Li3CeNp2S6 in C2/m was studied in HSE06, where its calculated band gap equals 1.29 eV. Within r²SCAN, Pd3SbAs in C2/m is found to have a resistivity times mean free path along worst axis of 29.5 ×10⁻¹⁶ Ω m². F on O's site in YVO4 in I41/amd was studied in r2SCAN with HSE06 band edges (remark: further charges may be stable), where its emission width at 300 K (hole capture at charge 0) equals 0.73 eV. KTl2LaCl6 in P21/c was studied in r2SCAN+rVV10, where its electrons per atom (filled shells, La 4f) equals 0.2, its band centre from the valence band top (filled shells, La 4f) equals -1.31 eV, its electrons per atom (filled shells, Cl 3p) equals 5.5 and its band centre from the valence band top (filled shells, Cl 3p) equals -1.59 eV. MgV4O8 in C2 was studied in r2SCAN+U, where its magnetic moment equals 0.00 μB per atom. CdZn3Te4 in P-43m was studied in HSE06, where its calculated band gap equals 1.91 eV. Within r²SCAN, the (211) surface of Cu2CdO4 in I41/a is found to have a surface energy of 1.31 J/m². Within r2SCAN+rVV10, C7H4N2F2 in P-1 is found to have an electron effective mass of 8.20 electron masses. LaRhZn11 in C2/m was studied in r²SCAN, where its states at the Fermi level per eV per atom of its element (La 5d) equals 0.98, its states at the Fermi level per eV per atom of its element (La 4f) equals 0.080, its states at the Fermi level per eV per atom of its element (Rh 4d) equals 0.56 and its states at the Fermi level per eV per atom of its element (Zn 3d) equals 0.008. Within r²SCAN, Ir3Zn2 in R-3m is found to have a bulk modulus of 256 GPa. KInW2O8 in P-3m1 (constrained to the RbInW2O8 lattice) was studied in G0W0+BSE, where its binding energy of the lowest direct exciton equals 2.363 eV, its energy of the lowest bright exciton equals 4.633 eV and its refractive index at 589 nm with excitons equals 1.735. Within r2SCAN+rVV10, C22H26CdCl2N6O12 in P-1 is found to have a volume of 9.4 Å³ per atom.